At the r2SCAN meta-GGA level, calcite-type gallium orthoborate(11-26) [R-3c, no. 167] shows a surface energy σ of 1.19 J/m². According to r2SCAN meta-GGA, beta-strontium carbodiimide has a theoretical density of 3.07 g/cm3 and a decomposition energy ΔEd (compound minus competing phases) of -427 meV/atom.